MoO3 (P4/nmm) | r2SCAN+D4 | formation energy -2.06 eV/atom; vs experiment: MoO3 (molybdite, Pnma): formation enthalpy -745.2 kJ/mol (298 K)
Nb2SnC MAX phase (P63/mmc) | DFT (r2SCAN) | formation energy -0.48 eV/atom
half-Heusler TiNiGe (F-43m, cubic) | DFT (LDA) | formation energy -0.78 eV/atom
Li2MnO2F (C2/m, monoclinic) | r2SCAN+U | formation energy -2.49 eV/atom
LiCrF4 (Cmmm, orthorhombic) | hybrid DFT (HSE06) | formation energy -3.06 eV/atom
ErBO3 (R-3c, rhombohedral) | DFT (r2SCAN) | formation energy -3.38 eV/atom
Mg2InGa3 (Cmmm, orthorhombic) | DFT (r2SCAN) | formation energy -0.06 eV/atom
Fe2CoMn (P2/m) | PET-OMat-S (machine-learned potential) | formation energy 0.05 eV/atom
GeAsTe4I3 (P3m1, trigonal) | r2SCAN+D4 | formation energy -0.10 eV/atom
LiAgFe2Te4 (Pm, monoclinic) | DFT (r2SCAN) | formation energy -0.26 eV/atom
BaCu4Ga4 (I4/m, tetragonal) | DFT (r2SCAN) | formation energy -0.21 eV/atom
HfTa2C3 (I4/mmm, tetragonal) | DFT (PBEsol) | formation energy -0.80 eV/atom